Simulation summary

compound; symmetry; functional; long-wavelength limit of the optical refractive index n∞; high-frequency dielectric constant ε∞; index of refraction at 589 nm; long-wavelength birefringence; birefringence value (Δn) at λ = 589 nm; direct optical absorption onset E_onset at 1 μm⁻¹ [eV]
C6H18I4N2Pb; P21/c; r2SCAN shifted to the HSE06 gap + spin-orbit coupling; 2.04; 4.16; 2.25; 0.067; 0.160; 2.05